Q: What does r2SCAN+SOC give for Ca1 Se6 Sn5 (C2/m) (remark: The undoped crystal's own electrons and holes change the coefficient by 10 μV/K or more up to 10¹⁹ per cm³ at 600 K and up to 10¹⁹ at 900 K, and the second set's often at heavier doping and lower temperature too. Those values hang on the gap, and on giving electrons and holes the same relaxation time. r2SCAN usually makes a gap too narrow. HSE06 gives these bands a gap of 0.35 eV)?
A: The carrier concentration n = p in the undoped material at room temperature is 2.7e+16 cm^-3, the carrier concentration n = p in the undoped material at 600 K is 1.3e+18 cm^-3 and the carrier concentration n = p in the undoped material at 900 K is 7.9e+18 cm^-3.

Task: estimate the HSE06 hybrid DFT result for rocksalt TbAs.
Answer: carrier concentration n = p in the undoped material at room temperature 2.7e+20 cm^-3, carrier concentration n = p in the undoped material at 600 K 2.8e+20 cm^-3 and carrier concentration n = p in the undoped material at 900 K 3e+20 cm^-3

Q: What does HSE06+SOC give for Al2 Ba1 Si2 (Pnma)?
A: The carrier concentration n = p in the undoped material at room temperature is 5.5e+19 cm^-3, the carrier concentration n = p in the undoped material at 600 K is 8.1e+19 cm^-3 and the carrier concentration n = p in the undoped material at 900 K is 1.2e+20 cm^-3.

Q: What does HSE06+SOC give for As1 Cu1 O3 (R-3)?
A: The carrier concentration n = p in the undoped material at 600 K is 1e+17 cm^-3 and the carrier concentration n = p in the undoped material at 900 K is 2.4e+18 cm^-3.

Q: What does r2SCAN+SOC give for As1 Mg1 P1 Si1 (Cc)?
A: The carrier concentration n = p in the undoped material at 900 K is 4.3e+15 cm^-3.

Task: estimate the HSE06+SOC result for Si1 Sr1 Zn1 (P63/mmc).
Answer: carrier concentration n = p in the undoped material at room temperature 2e+20 cm^-3, carrier concentration n = p in the undoped material at 600 K 2.3e+20 cm^-3 and carrier concentration n = p in the undoped material at 900 K 2.9e+20 cm^-3

Task: estimate the HSE06+SOC result for B1 Bi1 S4 Sn1 (P21).
Answer: carrier concentration n = p in the undoped material at 900 K 3.6e+15 cm^-3

Task: estimate the HSE06+SOC result for Ag2 Ba2 P1 Sb1 (P-6m2).
Answer: carrier concentration n = p in the undoped material at room temperature 4.7e+15 cm^-3, carrier concentration n = p in the undoped material at 600 K 6.8e+17 cm^-3 and carrier concentration n = p in the undoped material at 900 K 5.4e+18 cm^-3

Task: estimate the r2SCAN+SOC result for Hf2RuPdSb2 (I-42d) (remark: The undoped crystal's own electrons and holes change the coefficient by 10 μV/K or more up to 10¹⁸ per cm³ at 900 K, and the second set's often at heavier doping and lower temperature too. Those values hang on the gap, and on giving electrons and holes the same relaxation time. HSE06 gives these bands a gap of 1.12 eV).
Answer: carrier concentration n = p in the undoped material at 600 K 2e+16 cm^-3 and carrier concentration n = p in the undoped material at 900 K 8.1e+17 cm^-3

Task: estimate the r2SCAN+SOC result for Cu2 O5 Sr2 (Pbam) (remark: The undoped crystal's own electrons and holes change the coefficient by 10 μV/K or more up to 10²¹ per cm³ at 300 K, up to 10²¹ at 600 K and up to 10²¹ at 900 K, and the second set's often at heavier doping and lower temperature too. Those values, of which some even have their sign reversed, hang on the overlap, and on giving electrons and holes the same relaxation time. r2SCAN can close a real gap).
Answer: carrier concentration n = p in the undoped material at room temperature 6.5e+20 cm^-3, carrier concentration n = p in the undoped material at 600 K 9e+20 cm^-3 and carrier concentration n = p in the undoped material at 900 K 1.2e+21 cm^-3

Task: estimate the r2SCAN+SOC result for chalcopyrite BeSnP2.
Answer: carrier concentration n = p in the undoped material at 600 K 5.6e+14 cm^-3 and carrier concentration n = p in the undoped material at 900 K 5.5e+16 cm^-3

Q: What does r2SCAN+SOC give for wurtz-stannite Ag2CdGeS4 (remark: The undoped crystal's own electrons and holes change the coefficient by 10 μV/K or more up to 10¹⁸ per cm³ at 900 K, and the second set's often at heavier doping and lower temperature too. Those values hang on the gap, and on giving electrons and holes the same relaxation time. r2SCAN usually makes a gap too narrow. HSE06 gives these bands a gap of 1.75 eV)?
A: The carrier concentration n = p in the undoped material at 600 K is 9.4e+14 cm^-3 and the carrier concentration n = p in the undoped material at 900 K is 6.4e+16 cm^-3.

Task: estimate the r2SCAN+SOC result for Ba5 S4 Te1 (C2/m).
Answer: carrier concentration n = p in the undoped material at 900 K 7.3e+14 cm^-3

Task: estimate the r2SCAN+SOC result for Cr1 Mg2 N4 Zn1 (I-42m) (remark: The undoped crystal's own electrons and holes change the coefficient by 10 μV/K or more up to 10¹⁹ per cm³ at 900 K, and the second set's often at heavier doping and lower temperature too. Those values hang on the gap, and on giving electrons and holes the same relaxation time. r2SCAN usually makes a gap too narrow. HSE06 gives these bands a gap of 1.91 eV).
Answer: carrier concentration n = p in the undoped material at 600 K 1.1e+16 cm^-3 and carrier concentration n = p in the undoped material at 900 K 6.5e+17 cm^-3

Q: What does r2SCAN+SOC give for Ge4SiS6 (Cc)?
A: The carrier concentration n = p in the undoped material at 900 K is 7.8e+15 cm^-3.

Q: What does HSE06+SOC give for Cu1 In1 S1 Te1 (R3m)?
A: The carrier concentration n = p in the undoped material at room temperature is 2.4e+20 cm^-3, the carrier concentration n = p in the undoped material at 600 K is 2.8e+20 cm^-3 and the carrier concentration n = p in the undoped material at 900 K is 3.5e+20 cm^-3.

Q: What does r2SCAN+SOC give for Ag2 Ba1 S4 Ti1 (I222) (remark: The undoped crystal's own electrons and holes change the coefficient by 10 μV/K or more up to 10¹⁸ per cm³ at 600 K and up to 10¹⁹ at 900 K, and the second set's often at heavier doping and lower temperature too. Those values hang on the gap, and on giving electrons and holes the same relaxation time. r2SCAN usually makes a gap too narrow. HSE06 gives these bands a gap of 1.25 eV)?
A: The carrier concentration n = p in the undoped material at room temperature is 2e+14 cm^-3, the carrier concentration n = p in the undoped material at 600 K is 1.9e+17 cm^-3 and the carrier concentration n = p in the undoped material at 900 K is 2.7e+18 cm^-3.

Task: estimate the HSE06+SOC result for N2 Sr6 Te3 (I4/mmm).
Answer: carrier concentration n = p in the undoped material at 900 K 1.1e+16 cm^-3

Task: estimate the r2SCAN+SOC result for As2 Cd1 Sr2 (Cmc21) (remark: The undoped crystal's own electrons and holes change the coefficient by 10 μV/K or more up to 10¹⁸ per cm³ at 900 K, and the second set's often at heavier doping and lower temperature too. Those values hang on the gap, and on giving electrons and holes the same relaxation time. r2SCAN usually makes a gap too narrow. HSE06 gives these bands a gap of 1.19 eV).
Answer: carrier concentration n = p in the undoped material at 600 K 1e+15 cm^-3 and carrier concentration n = p in the undoped material at 900 K 5.5e+16 cm^-3

Q: What does r2SCAN+SOC give for As1 Cu1 S1 Si1 (R3m) (remark: The undoped crystal's own electrons and holes change the coefficient by 10 μV/K or more up to 10¹⁹ per cm³ at 600 K and up to 10²⁰ at 900 K, and the second set's often at heavier doping and lower temperature too. Those values, of which some even have their sign reversed, hang on the gap, and on giving electrons and holes the same relaxation time. r2SCAN usually makes a gap too narrow. HSE06 gives these bands a gap of 0.99 eV)?
A: The carrier concentration n = p in the undoped material at room temperature is 1.7e+16 cm^-3, the carrier concentration n = p in the undoped material at 600 K is 2.1e+18 cm^-3 and the carrier concentration n = p in the undoped material at 900 K is 1.5e+19 cm^-3.

Task: estimate the HSE06+SOC result for Ag1 S4 Sc1 Sn1 (Imma).
Answer: carrier concentration n = p in the undoped material at 600 K 5.6e+15 cm^-3 and carrier concentration n = p in the undoped material at 900 K 2.3e+17 cm^-3

Q: What does r2SCAN+SOC give for As4 Ni4 Ti2 Zr1 (Pm) (remark: The undoped crystal's own electrons and holes change the coefficient by 10 μV/K or more up to 10²¹ per cm³ at 300 K, up to 10²¹ at 600 K and up to 10²¹ at 900 K, and the second set's often at heavier doping and lower temperature too. Those values, of which some even have their sign reversed, hang on the overlap, and on giving electrons and holes the same relaxation time. r2SCAN can close a real gap. HSE06 gives these bands no gap)?
A: The carrier concentration n = p in the undoped material at room temperature is 3.6e+20 cm^-3, the carrier concentration n = p in the undoped material at 600 K is 6.2e+20 cm^-3 and the carrier concentration n = p in the undoped material at 900 K is 9.7e+20 cm^-3.

Q: What does HSE06+SOC give for In2 Te3 (Cc)?
A: The carrier concentration n = p in the undoped material at 600 K is 5.5e+14 cm^-3 and the carrier concentration n = p in the undoped material at 900 K is 4.3e+16 cm^-3.

Q: What does r2SCAN+SOC give for Hg1 Te3 Zn2 (Cc) (remark: The undoped crystal's own electrons and holes change the coefficient by 10 μV/K or more up to 10¹⁸ per cm³ at 900 K, and the second set's often at heavier doping and lower temperature too. Those values hang on the gap, and on giving electrons and holes the same relaxation time. r2SCAN usually makes a gap too narrow. HSE06 gives these bands a gap of 1.14 eV)?
A: The carrier concentration n = p in the undoped material at 600 K is 6.2e+15 cm^-3 and the carrier concentration n = p in the undoped material at 900 K is 1.4e+17 cm^-3.

Task: estimate the HSE06+SOC result for Ba3 Bi2 O6 (I4/mmm).
Answer: carrier concentration n = p in the undoped material at 600 K 7e+15 cm^-3 and carrier concentration n = p in the undoped material at 900 K 2.9e+17 cm^-3

Task: estimate the HSE06+SOC result for Cu3PSe2S2 (Pmn21).
Answer: carrier concentration n = p in the undoped material at 900 K 1.1e+16 cm^-3

Q: What does HSE06+SOC give for Ca1 P2 Zn2 (P-3m1)?
A: The carrier concentration n = p in the undoped material at 900 K is 7.4e+15 cm^-3.

Task: estimate the r2SCAN+SOC result for Ca3TeSe2 (P-3m1).
Answer: carrier concentration n = p in the undoped material at 900 K 2.5e+15 cm^-3

Q: What does HSE06+SOC give for Bi1 O3 Y3 (C2/m)?
A: The carrier concentration n = p in the undoped material at 600 K is 3.2e+17 cm^-3 and the carrier concentration n = p in the undoped material at 900 K is 5e+18 cm^-3.

Task: estimate the r2SCAN+SOC result for As2 Er2 Ni1 (P63/mmc) (remark: The undoped crystal's own electrons and holes change the coefficient by 10 μV/K or more up to 10²¹ per cm³ at 300 K, up to 10²¹ at 600 K and up to 10²¹ at 900 K, and the second set's often at heavier doping and lower temperature too. Those values, of which some even have their sign reversed, hang on the overlap, and on giving electrons and holes the same relaxation time. r2SCAN can close a real gap. In the DFT code and without spin-orbit coupling, HSE06 gives these bands no gap).
Answer: carrier concentration n = p in the undoped material at room temperature 8.9e+20 cm^-3, carrier concentration n = p in the undoped material at 600 K 9.7e+20 cm^-3 and carrier concentration n = p in the undoped material at 900 K 1.1e+21 cm^-3

Task: estimate the HSE06+SOC result for chalcopyrite ZnGeSb2.
Answer: carrier concentration n = p in the undoped material at room temperature 4e+14 cm^-3, carrier concentration n = p in the undoped material at 600 K 1.7e+17 cm^-3 and carrier concentration n = p in the undoped material at 900 K 1.9e+18 cm^-3

Q: What does HSE06+SOC give for As1 La1 O2 Ti1 (Cmcm)?
A: The carrier concentration n = p in the undoped material at room temperature is 2e+18 cm^-3, the carrier concentration n = p in the undoped material at 600 K is 9.6e+18 cm^-3 and the carrier concentration n = p in the undoped material at 900 K is 2.4e+19 cm^-3.